- La4Rh3 (No. 166): r2SCAN interband imaginary permittivity ε″ at 3 eV 16, interband imaginary permittivity ε″ at 5 eV 8.6